Compound  Space group  Functional  Remark  Result
CsCaHF2  P4/mmm  HSE06  -  cell volume V 95.06 Å³; number of formula units Z 1; volume per atom 19.01 Å³
NaInSe2  P-3m1  HSE06  -  cell volume V 96.88 Å³; number of atoms in the cell 4
Co5GaBC  Imm2  HSEsol  doubtful: it relaxed to a cell whose proportions differ from the given one's by over 8%  cell volume V (Z = 2) 156.6 Å³
Ba2AlSnAs  P21/m  MACE-MPA-0 (machine-learned potential)  -  cell volume V 365.0 Å³; number of formula units Z 2; volume per atom 36.50 Å³
RbFe(SO4)2  P-3  r2SCAN  -  cell volume V (12 atoms) 171.0 Å³
ScCo2Sn  I4/mmm  r2SCAN  -  cell volume V 478.7 Å³; number of formula units Z 8; volume per atom 14.96 Å³
Sr2PH  P3m1  PBE  -  cell volume V (4 atoms) 119.6 Å³
MnFe2Co  Pmmm  MEAM (force field)  -  cell volume V 46.41 Å³; number of formula units Z 1
HfTa2Mn3  P4/mmm  PBEsol  -  cell volume V 85.93 Å³; number of atoms in the cell 6
MnAs  P6/mmm  r2SCAN  -  cell volume V (6 atoms) 104.8 Å³; volume per atom 17.46 Å³
Al3Si4Sb3  P21  r2SCAN+rVV10  -  cell volume V 2076 Å³; number of atoms in the cell 80
CaZn2GaAl  I-4m2  r2SCAN  -  cell volume V (Z = 2) 187.8 Å³